Hg₂Mg (R3m, rhombohedral) was studied in vdW-DF-cx, where its density ρ equals 10.68 g/cm³, its energy relative to competing phases equals 51 meV atom⁻¹ and its electronic DOS g(E_F) equals 0.34 per eV per atom. Within r²SCAN+rVV10, SiO₂-Al₂O₃-MgO-SrO glass (molar ratio 62:8.7:17.4:12) (remark: a learned potential made the glass) is found to have a density ρ of 2.79 g/cm³. Within r²SCAN, HfTa2Sn (P21/m) is found to have a density ρ of 13.6 g/cm³. Within r²SCAN+rVV10, CuLaBaTe₃ (Pnma, orthorhombic) is found to have a density ρ of 6.03 g/cm³, an energy relative to competing phases of -2 meV atom⁻¹ and an atomization energy per atom of 4.54 eV/atom. Within r²SCAN, Ti5Au7 (C2/m) is found to have a density ρ of 13.28 g/cm³, an avg. NN distance r_NN of 2.815 Å, a lattice parameter a of 9.091 Å, a lattice constant b of 4.015 Å, a unit-cell edge length c of 11.69 Å and an angle β between the conventional lattice vectors a and c of 108.4 °. CoBa₂SbO₆ (Amm2, orthorhombic) was studied in r²SCAN+U, where its density ρ equals 6.76 g/cm³ and its energy relative to competing phases equals 27 meV atom⁻¹. Within r²SCAN+rVV10, Bi₂O₃-Al₂O₃-Ta₂O₅ glass (molar ratio 61:32:7) (remark: a learned potential made the glass) is found to have a density ρ of 7.26 g/cm³. Within r²SCAN+rVV10, VAuSe₃ (Cmcm, orthorhombic) is found to have a density ρ of 8.24 g/cm³, an energy relative to competing phases of 149 meV atom⁻¹, an atomization energy per atom of 3.77 eV/atom and an electronic DOS g(E_F) of 0.10 per eV per atom. Within r²SCAN+rVV10, Ca8Y (I4/mmm) is found to have a density ρ of 1.83 g/cm³, an energy relative to competing phases of 53 meV atom⁻¹, an atomization energy per atom of 2.40 eV/atom and an electronic DOS g(E_F) of 1.16 per eV per atom. Within r²SCAN, MoGdC₂ (Pnma, orthorhombic) is found to have a density ρ of 8.68 g/cm³, an energy relative to competing phases of 31 meV atom⁻¹, an atomization energy per atom of 6.52 eV/atom and an electronic DOS g(E_F) of 0.32 per eV per atom. Ga₂AlPd₃O₆ (C2/m, monoclinic) was studied in r²SCAN, where its density ρ equals 7.340 g/cm³, its avg. NN distance r_NN equals 1.943 Å, its lattice parameter a equals 5.016 Å, its lattice constant b equals 8.688 Å, its unit-cell edge length c equals 6.267 Å and its angle β between the conventional lattice vectors a and c equals 105.5 °. BiNi₄Sc (F4̄3m, cubic) was studied in r²SCAN, where its density ρ equals 9.67 g/cm³. TiGa₂ZnO₆ (P1, triclinic) was studied in r²SCAN, where its density ρ equals 5.39 g/cm³, its energy relative to competing phases equals 74 meV atom⁻¹ and its atomization energy per atom equals 5.22 eV/atom. IrLa₃As (Cmcm, orthorhombic) was studied in r²SCAN+rVV10, where its density ρ equals 7.78 g/cm³. Within r²SCAN, FeB₃ (P6₃/mmc, hexagonal) is found to have a density ρ of 4.85 g/cm³, an energy relative to competing phases of 54 meV atom⁻¹, an atomization energy per atom of 5.89 eV/atom and an electronic DOS g(E_F) of 0.43 per eV per atom. Within r²SCAN, amorphous Fe77B23 (remark: a learned potential made the glass) is found to have a density ρ of 7.304 g/cm³, an average number of nearest neighbors per atom of 12.14, an average bond length of 2.453 Å and a formation energy per atom of 0.016 eV/atom. C5As4 (R3c) was studied in r²SCAN+D3(BJ), where its density ρ equals 2.929 g/cm³, its avg. NN distance r_NN equals 1.561 Å, its lattice parameter a equals 10.10 Å, its unit-cell edge length c equals 13.84 Å and its average first-shell bond length around the As site equals 1.660 Å. AlIr₂Fe₂Mn₂B₂ (Cmmm, orthorhombic) was studied in r²SCAN, where its density ρ equals 10.78 g/cm³, its energy relative to competing phases equals 65 meV atom⁻¹, its atomization energy per atom equals 5.57 eV/atom and its electronic DOS g(E_F) equals 0.29 per eV per atom. Within r²SCAN+U, Cr9O14 (R32) is found to have a density ρ of 4.70 g/cm³ and an energy relative to competing phases of 36 meV atom⁻¹. Ga2GeTe (I-42d) was studied in r²SCAN, where its density ρ equals 5.32 g/cm³ and its atomization energy per atom equals 3.20 eV/atom. MgBa₃O₄ (Pmc2₁, orthorhombic) was studied in r²SCAN, where its density ρ equals 5.27 g/cm³, its energy relative to competing phases equals 75 meV atom⁻¹ and its atomization energy per atom equals 5.14 eV/atom. CdRuSrH₆ (Cm, monoclinic) was studied in r²SCAN, where its density ρ equals 5.082 g/cm³, its avg. NN distance r_NN equals 1.843 Å, its lattice parameter a equals 8.615 Å, its lattice constant b equals 4.972 Å, its unit-cell edge length c equals 5.493 Å and its angle β between the conventional lattice vectors a and c equals 121.5 °. Within r²SCAN+rVV10, Li2Tl2GeTe4 (Ibam) is found to have a density ρ of 6.04 g/cm³, an energy relative to competing phases of 34 meV atom⁻¹ and an atomization energy per atom of 2.97 eV/atom. W₄TaTi (F4̄3m, cubic) was studied in r²SCAN, where its density ρ equals 15.47 g/cm³, its avg. NN distance r_NN equals 2.787 Å, its lattice parameter a equals 7.453 Å and its mean distance between the tungsten site and the 6 closest atoms equals 2.635 Å.